First-principles data

Crystal & Space group & System & Functional & Remark & Specific surface energy [J/m²] \\
\hline
HfZr(101̄4) slab & R3̄m & - & r2SCAN+D4 & - & 1.76 \\
D03 TaW₃(110) slab & - & - & r²SCAN & - & 3.38 \\
V5Si3 & I4/mcm & (100) surface & r²SCAN & - & 2.75 \\
chalcopyrite ZnGeSb₂(101) slab & - & a half layer of Sb termination above Zn, Sb and Ge & r2SCAN+rVV10 & - & 0.77 \\
Au₅Tl(303̄1) slab & P6/mmm & - & r²SCAN & - & 0.72 \\
HfTiV₂O₈(100) slab & Cmmm & d_slab = 9.7 Å & r2SCAN+rVV10 & doubtful: it includes the strain energy of another functional's geometry & 1.14 \\
cubic Laves phase YCo₂(110) slab & - & a half layer of Co termination above YCo & r²SCAN & - & 1.56 \\
ScTi5N4 & Fddd & (130) surface & GGA-PBEsol & - & 1.80 \\